[r2SCAN+rVV10] SrAgAs (space group I41md): principal component of the electric field gradient at the strontium site = -2.23 ×10²¹ V/m², electric field gradient asymmetry η at the strontium nucleus = 0.46, absolute value of eQV_zz/h at the strontium nucleus = 16.4 MHz, highest Sr NQR frequency = 2.69 MHz, principal component of the electric field gradient at the silver site = 22.3 ×10²¹ V/m², electric field gradient asymmetry η at the silver nucleus = 0.01
[DFT-r2SCAN] CeThTiN4 (space group Cmcm): principal component of the electric field gradient at the thorium site = -39.8 ×10²¹ V/m², electric field gradient asymmetry η at the thorium nucleus = 0.03, absolute value of eQV_zz/h at the thorium nucleus = 2992 MHz, highest Th NQR frequency = 897 MHz, principal component of the electric field gradient at the titanium site = 8.80 ×10²¹ V/m², electric field gradient asymmetry η at the titanium nucleus = 0.01
[DFT-r2SCAN] titanium gold carbide Ti3AuC (space group No. 11): principal component of the electric field gradient at the carbon site = -0.40 ×10²¹ V/m², electric field gradient asymmetry η at the carbon nucleus = 0.76
[DFT-r2SCAN] intermetallic Y2NiPt4Al3 (space group No. 115): principal component of the electric field gradient at the yttrium site = 4.62 ×10²¹ V/m², electric field gradient asymmetry η at the yttrium nucleus = 0.14, principal component of the electric field gradient at the nickel site = -2.89 ×10²¹ V/m², electric field gradient asymmetry η at the nickel nucleus = 0.00, absolute value of eQV_zz/h at the nickel nucleus = 11.3 MHz, highest Ni NQR frequency = 5.65 MHz
[DFT-r2SCAN] intermetallic CeCoIn5 (space group No. 123): principal component of the electric field gradient at the cobalt site = 0.61 ×10²¹ V/m², electric field gradient asymmetry η at the cobalt nucleus = 0.00, absolute value of eQV_zz/h at the cobalt nucleus = 6.14 MHz, highest Co NQR frequency = 1.32 MHz
[DFT-r2SCAN] intermetallic La11Fe4Ga9 (space group No. 65): principal component of the electric field gradient at the iron site = 1.17 ×10²¹ V/m², electric field gradient asymmetry η at the iron nucleus = 0.46
[r2SCAN+rVV10] Ba6Se3SCl2 (space group C2/m): principal component of the electric field gradient at the sulfur site = -0.97 ×10²¹ V/m², electric field gradient asymmetry η at the sulfur nucleus = 0.01, absolute value of eQV_zz/h at the sulfur nucleus = 1.63 MHz, highest S NQR frequency = 0.814 MHz, principal component of the electric field gradient at the chlorine site = -0.73 ×10²¹ V/m², electric field gradient asymmetry η at the chlorine nucleus = 0.06
[DFT-r2SCAN] CrZn3 (space group Cmcm): principal component of the electric field gradient at the chromium site = 0.35 ×10²¹ V/m², electric field gradient asymmetry η at the chromium nucleus = 0.65, absolute value of eQV_zz/h at the chromium nucleus = 1.26 MHz, highest Cr NQR frequency = 0.672 MHz
[DFT-r2SCAN] intermetallic HfRhZn2 (space group No. 59): principal component of the electric field gradient at the zinc site = -2.35 ×10²¹ V/m², electric field gradient asymmetry η at the zinc nucleus = 0.51, absolute value of eQV_zz/h at the zinc nucleus = 6.93 MHz, highest Zn NQR frequency = 1.98 MHz
[r2SCAN+U] Ca2La8Cr5Ti5O30 (space group No. 2): principal component of the electric field gradient at the calcium site = 2.07 ×10²¹ V/m², electric field gradient asymmetry η at the calcium nucleus = 0.70, absolute value of eQV_zz/h at the calcium nucleus = 2.04 MHz, highest Ca NQR frequency = 0.414 MHz
[DFT-r2SCAN] Ca2Pd2Cu (space group Fdd2): principal component of the electric field gradient at the calcium site = 2.14 ×10²¹ V/m², electric field gradient asymmetry η at the calcium nucleus = 0.83, absolute value of eQV_zz/h at the calcium nucleus = 2.11 MHz, highest Ca NQR frequency = 0.419 MHz, principal component of the electric field gradient at the palladium site = -12.7 ×10²¹ V/m², electric field gradient asymmetry η at the palladium nucleus = 0.30
[DFT-r2SCAN] Ni3As2Se2 (space group No. 12): principal component of the electric field gradient at the arsenic site = 7.66 ×10²¹ V/m², electric field gradient asymmetry η at the arsenic nucleus = 0.60, absolute value of eQV_zz/h at the arsenic nucleus = 57.6 MHz, highest As NQR frequency = 30.5 MHz, principal component of the electric field gradient at the selenium site = -15.0 ×10²¹ V/m², electric field gradient asymmetry η at the selenium nucleus = 0.37